Simulation summary

At the GGA-PBEsol level, the lanthanum indium silicide La2InSi in Fm-3m, cubic shows a lowest optical phonon at the zone centre (negative if imaginary) of 112.0 cm⁻¹.

At the SevenNet-l3i5 (machine-learned potential) level, InGa4P3Sb2 in R3m, rhombohedral shows a lowest optical phonon at the zone centre (negative if imaginary) of 36.60 cm⁻¹.

At the SevenNet-0 (machine-learned potential) level, Ru2CO in I41/amd, tetragonal shows a lowest optical phonon at the zone centre (negative if imaginary) of -415.0 cm⁻¹.

At the GGA-PBEsol level, YHfAl6 intermetallic in P-6m2, hexagonal shows a lowest optical phonon at the zone centre (negative if imaginary) of 107.9 cm⁻¹, a resistivity from phonons at 300 K (in the basal plane) of 96.68 μΩ cm, a resistivity from phonons at 300 K (along c) of 38.68 μΩ cm, an electron-phonon coupling constant λ of 0.451 and an electrons' mean free path at 300 K of 5.903 nm.